DFT results

Crystal	Symmetry	Method	Net magnetic moment per formula unit [μB]
tetragonal BiCu16Ga8Al7Te32	P-4	HSEsol	0.00